film of Hf5Sn3 on SiGe(110) / r2SCAN meta-GGA / interface energy: -0.13 J/m2
C10H6F4I2N2S (space group P-1) / HSE06 hybrid DFT / computed E_g^dir: 3.16 eV / computed energy gap including spin-orbit interaction: 3.18 eV / computed SOC-corrected minimum direct gap: 3.18 eV
yttrium ruthenium bromide Y3RuBr3 (space group P2_1/m) / r2SCAN+rVV10 / reflectivity (450 nm): 27 % / reflectivity (550 nm): 36 % / reflectivity (633 nm): 33 % / reflectivity (650 nm): 32 %
thallium lanthanum praseodymium sulfide Tl2LaPrS4 (space group P2/m) / r2SCAN+rVV10 / volume per atom: 28.5 Å³ per atom
MnGe3SSe3 (space group Cm) / PBEsol+U (remark: not the ground state) / largest local spin magnetic moment μ_spin: 4.559 μB
intermetallic Sr2AgAu (space group P2_1/m) / r2SCAN meta-GGA / CIE L*: 78 / CIE a*: 1 / CIELAB b*: 5 / colour coordinate C* (CIELAB): 5
Pb(111)/TaN-terminated Ta2N(11−21) stack / r2SCAN+rVV10 / work of separation: 1.88 J/m2 / work of adhesion (capped at twice the metal surface energy): 0.93 J/m2 / contact angle: 0 degrees / equilibrium interface separation d_eq: 2.40 angstrom
manganese ruthenium phosphide MnRuP (space group Pnma) / r2SCAN meta-GGA / NN Ru–P separation: 2.29 angstrom / NN Mn–P separation: 2.63 angstrom
intermetallic Ag2GaAl6 (space group Immm) / r2SCAN meta-GGA / shear elastic modulus: 17.7 GPa / Young's modulus E: 49.8 GPa / Poisson's ratio: 0.40 / theoretical density: 4.99 g cm⁻³ / B: 86.0 GPa / A^U: 2.3
francium silver sulfide FrAg3S2 (space group P-3m1) / r2SCAN+rVV10 / NN Ag–S separation: 2.38 angstrom / NN Fr–S separation: 3.67 angstrom
yttrium copper oxide YCu7O12 (space group Im-3) / r2SCAN meta-GGA / ratio of bulk to shear moduli (K/G): 2.13 / longitudinal sound velocity: 7.31 km/s / sound velocity v_T (shear mode): 3.93 km/s / average elastic wave velocity v_m: 4.38 km/s / Θ_D: 618 K / κ_L,min: 1.9 W/m-K
laurite (ruthenium(IV) sulfide) / DFT-LDA / formation energy: -0.77 eV atom⁻¹ [experiment: formation enthalpy -49.2 kcal/mol (298 K)]
titanium niobium molybdenum boride Ti3Nb2MoB4 (space group Amm2) / r2SCAN meta-GGA / resistivity × MFP, worst axis: 15.6 ×10⁻¹⁶ Ω m²
potassium indium hydride KInH (space group R-3m) / r2SCAN+rVV10 / real part of the dielectric constant at a wavelength of 633 nm: 7.6 / Im(ε) at 633 nm: 9.8
uranium osmium silicide U2Os3Si5 (space group C2/c) / r2SCAN meta-GGA / uranium 6d density of states at the Fermi energy per eV per uranium atom: 0.25 / uranium 5f density of states at the Fermi energy per eV per uranium atom: 1.38 / osmium 5d density of states at the Fermi energy per eV per osmium atom: 0.27 / silicon 3p density of states at the Fermi energy per eV per silicon atom: 0.12
potassium calcium selenide K8CaSe6 (space group I-42m) / r2SCAN+rVV10 / plasma frequency: 2.22 eV / root-mean-square Fermi velocity: 3.91 ×10⁵ m/s / ρ_0 × λ: 109 ×10⁻¹⁶ Ω m² / min. plasma freq.: 0.21 eV / highest plasma frequency ω_p in any direction: 3.83 eV / ρλ along the most favorable axis: 41.7 ×10⁻¹⁶ Ω m²